First-principles data

compound; symmetry; functional; remark; result
TiCo₂IrSi₅ (titanium cobalt iridium silicide); P3m1; PBEsol; -; "volume of the unit cell 125.4 Å³; number of formula units Z 1"
fluorite-type SiO₂; Fm3̄m; LDA; -; "volume of the unit cell (12 atoms) 92.31 Å³; volume per atom 7.693 Å³"
NbWV₂S₅Te₃; Pm; LDA; doubtful; "volume of the unit cell (Z = 1) 235.7 Å³; volume per atom 19.65 Å³"
CoMnN₂ (cobalt manganese nitride); I4̄2d; r²SCAN; -; volume of the unit cell (16 atoms) 164.0 Å³
Au-Cu-Ga compound Au₃Cu₃Ga₂; Pmmm; r²SCAN+SOC; -; "volume of the unit cell 116.9 Å³; number of formula units Z 1; volume per atom 14.61 Å³"
Fe-Pt-Ni compound Fe₂PtNi; Pmmm; EAM (force field); -; "volume of the unit cell (4 atoms) 47.31 Å³; volume per atom 11.83 Å³"
Li₂ZnBr₄ (lithium zinc bromide); I4̄; SevenNet-l3i5 (machine-learned potential); -; volume of the unit cell (14 atoms) 401.4 Å³
YSi2TaO8; I-4; PET-OMAD-S (machine-learned potential); -; "volume of the unit cell 237.2 Å³; number of formula units Z 2; volume per atom 9.881 Å³"
LiNbN2; P3m1; r²SCAN; -; "volume of the unit cell 44.60 Å³; number of atoms in the cell 4; volume per atom 11.15 Å³"
NaBrCl2; R-3m; r²SCAN; -; "volume of the unit cell (hexagonal axes, Z = 3) 358.2 Å³; volume per atom 29.85 Å³"
Pd₆BiAs (palladium bismuth arsenide); R3̄m; PBEsol; -; "volume of the unit cell (hexagonal axes) 382.6 Å³; number of formula units Z 3"
LaTlSSe; P6̄m2; SevenNet-l3i5 (machine-learned potential); -; "volume of the unit cell (Z = 2) 249.1 Å³; volume per atom 31.14 Å³"
MgV₃O₆ (magnesium vanadium oxide); R3; r²SCAN+rVV10; -; "volume of the unit cell (hexagonal axes, Z = 3) 294.3 Å³; volume per atom 9.810 Å³"
rock-salt SnP; -; PET-MAD-S 1.6 (machine-learned potential); -; volume of the unit cell (8 atoms) 171.0 Å³
MgMnAlS₄ (magnesium manganese aluminum sulfide); Imma; r²SCAN; -; volume of the unit cell (Z = 4) 535.9 Å³
Li-In compound LiIn₂; I4/mmm; r²SCAN; -; "volume of the unit cell 133.0 Å³; number of atoms in the cell 6"